formula & symmetry & theory & result \\
\hline
V3OF5 & C2/m & r²SCAN+U & V root mean square displacement (1D RMSD) at 0 K 0.040 angstrom; O root mean square displacement (1D RMSD) at 0 K 0.057 angstrom; F root mean square displacement (1D RMSD) at 0 K 0.061 angstrom \\
Sr2NiTeO6 & P21/c & r²SCAN+U & Sr root mean square displacement (1D RMSD) at 0 K 0.040 angstrom; Ni root mean square displacement (1D RMSD) at 0 K 0.039 angstrom; Te root mean square displacement (1D RMSD) at 0 K 0.027 angstrom; O root mean square displacement (1D RMSD) at 0 K 0.059 angstrom \\
MnV2Se4 & C2/m & r2SCAN meta-GGA & Mn root mean square displacement (1D RMSD) at 0 K 0.050 angstrom; V root mean square displacement (1D RMSD) at 0 K 0.043 angstrom; Se root mean square displacement (1D RMSD) at 0 K 0.040 angstrom \\
Co3NiSi8 & Pm-3m & r2SCAN meta-GGA & Co root mean square displacement (1D RMSD) at 0 K 0.037 angstrom; Ni root mean square displacement (1D RMSD) at 0 K 0.038 angstrom; Si root mean square displacement (1D RMSD) at 0 K 0.046 angstrom \\